Calculated properties

We ran r2SCAN on CaNiSn2 (No. 11) and found that its unit cell volume (Z = 2) is 183.4 Å³. We ran r2SCAN on BaCaSTe (No. 11) and found that its unit-cell volume (8 atoms) is 261.1 Å³ and its volume per atom is 32.63 Å³. We ran r²SCAN+D3(BJ)-ATM+SOC on Sb2SSe2 (C2/m) and found that its unit cell volume is 262.9 Å³ and its number of atoms in the cell is 10. When arsenopyrite-type CoSb2 is calculated with r2SCAN, the volume of the conventional unit cell (12 atoms) is 241.3 Å³ and the volume per atom is 20.11 Å³. We ran PBEsol on YAuSi (No. 194) and found that its unit cell volume (6 atoms) is 120.3 Å³. We ran MACE-MPA-0 (machine-learned potential) on LaRh2Zn2B (No. 123) and found that its cell volume is 101.1 Å³ and its number of formula units Z is 1. When Hf2TaC3 (No. 139) is calculated with r2SCAN, the cell volume is 143.6 Å³ and the number of atoms in the cell is 12. When wurtzite SiGe (No. 186) is calculated with GFN1-xTB (tight binding), the unit cell volume is 92.65 Å³ and the number of formula units Z is 2. When hcp Y is calculated with PBEsol, the volume of the conventional unit cell is 62.59 Å³ and the number of atoms in the cell is 2. When Ca3CuSn2 (No. 123) is calculated with BEEF-vdW, the volume of the conventional unit cell (6 atoms) is 163.2 Å³. When TaCo8 (No. 139) is calculated with SevenNet-0 (machine-learned potential), the unit cell volume (Z = 2) is 205.8 Å³ and the volume per atom is 11.43 Å³. When Zr2NbTi3Ge2Si (No. 38) is calculated with PET-MAD-S 1.6 (machine-learned potential), the volume of the unit cell is 313.7 Å³ and the number of atoms in the cell is 18. When FePt (No. 187) is calculated with PET-OMat-S (machine-learned potential), the unit cell volume is 28.05 Å³ and the number of atoms in the cell is 2. We ran r2SCAN on LaTaO4 (C2/c) and found that its volume of the conventional unit cell is 331.7 Å³ and its number of formula units Z is 4. When Ag8Cu (P-3m1) is calculated with SG4, the unit cell volume is 145.2 Å³ and the number of formula units Z is 1. We ran r²SCAN+U+rVV10 on SrMnI4 (No. 88) and found that its cell volume V is 934.1 Å³ and its number of formula units Z is 4.